First-principles data

tetragonal Ta2Ti2CuSr2NaO12(112) [P42/n] by r²SCAN => surface energy 1.23 J/m2
monoclinic Rb2GeB4O9(100) [P21], top layer O (out of BO), then B, O, O, BO, O, 2 O, BO, B (out of BO) and Rb3Ge2O2 by r²SCAN => surface energy 0.71 J/m2
Y3RhPd2In2Sn [Amm2], (010) surface, 6.6 Å film by PET-OMat-S (machine-learned potential) => surface energy 1.20 J/m2
Y3Pd2 [R-3], (0001) surface by r2SCAN+rVV10 => surface energy 1.26 J/m2
V3Mo [Cmcm], (010) surface, 8.4 Å film by HSE (remark: doubtful: it includes the strain energy of another functional's geometry) => surface energy 2.76 J/m2
monoclinic CdSiAsP(110) [Cc] by r²SCAN => surface energy 0.82 J/m2
Sr2GeO4 [Fddd], (010) surface, 7.8 Å film by rigid-ion Morse (force field) => surface energy 0.84 J/m2
K2TeBr2Cl4 [P21/c], (010) surface by r2SCAN+rVV10 => surface energy 0.19 J/m2